Calculated properties

Compound, Space group, Functional, Result
Ga4Pd2NiCa, R-3m, r2SCAN, distance between the nearest palladium and gallium atoms 2.52 angstrom; distance between the nearest nickel and gallium atoms 2.54 angstrom; distance between the nearest calcium and gallium atoms 3.10 angstrom
Ru2VNb3, Cmmm, r2SCAN, distance between the nearest niobium and vanadium atoms 2.69 angstrom; distance between the nearest niobium and ruthenium atoms 2.73 angstrom
Sc4YLa, Cmcm, r2SCAN, nearest-neighbour Sc–Sc distance 3.13 angstrom; distance between the nearest lanthanum and yttrium atoms 3.29 angstrom
La2Pt9Ga16, Immm, r2SCAN, distance between the nearest platinum and gallium atoms 2.49 angstrom; distance between the nearest lanthanum and gallium atoms 3.24 angstrom
InAuCu4, F-43m, r2SCAN, nearest-neighbour Cu–Cu distance 2.46 angstrom; distance between the nearest copper and gold atoms 2.88 angstrom; distance between the nearest copper and indium atoms 2.88 angstrom
ZnRh4Zr2Sc, R-3m, r2SCAN, distance between the nearest zirconium and rhodium atoms 2.70 angstrom; distance between the nearest scandium and rhodium atoms 2.72 angstrom; distance between the nearest rhodium and zinc atoms 2.78 angstrom
ZrHf2Ge, Cmcm, r2SCAN, distance between the nearest hafnium and germanium atoms 2.74 angstrom; distance between the nearest zirconium and germanium atoms 2.85 angstrom
NaCdAlCl6, P312, r2SCAN+rVV10, distance between the nearest aluminum and chlorine atoms 2.34 angstrom; distance between the nearest cadmium and chlorine atoms 2.61 angstrom; distance between the nearest sodium and chlorine atoms 2.80 angstrom
Sc2BiBa3O9, P-3m1, r2SCAN, distance between the nearest bismuth and oxygen atoms 2.09 angstrom; distance between the nearest scandium and oxygen atoms 2.09 angstrom; distance between the nearest barium and oxygen atoms 2.94 angstrom
Pb2NbO2(SeO3)2Cl, P21, r2SCAN, distance between the nearest selenium and oxygen atoms 1.67 angstrom; distance between the nearest niobium and oxygen atoms 1.78 angstrom; distance between the nearest lead and oxygen atoms 2.50 angstrom; distance between the nearest lead and chlorine atoms 2.89 angstrom
Ba2GeO2S2, P2_1/m, r2SCAN, distance between the nearest germanium and oxygen atoms 1.77 angstrom; distance between the nearest germanium and sulfur atoms 2.19 angstrom; distance between the nearest barium and oxygen atoms 2.75 angstrom
SnRb2Te3O12, R-3m, r2SCAN, distance between the nearest tellurium and oxygen atoms 1.88 angstrom; distance between the nearest tin and oxygen atoms 2.04 angstrom; distance between the nearest rubidium and oxygen atoms 3.05 angstrom
C6H14S2Te, P-1, r2SCAN+rVV10, distance between the nearest carbon and hydrogen atoms 1.09 angstrom; distance between the nearest carbon and sulfur atoms 1.85 angstrom; distance between the nearest tellurium and sulfur atoms 2.42 angstrom
AlYC, Cmcm, r2SCAN+rVV10, distance between the nearest aluminum and carbon atoms 2.06 angstrom; distance between the nearest yttrium and carbon atoms 2.46 angstrom
TaV5, P63/mmc, r2SCAN, nearest-neighbour V–V distance 2.43 angstrom; distance between the nearest tantalum and vanadium atoms 2.87 angstrom
hexagonal BiPO4, P3_121, r2SCAN, distance between the nearest phosphorus and oxygen atoms 1.54 angstrom; distance between the nearest bismuth and oxygen atoms 2.22 angstrom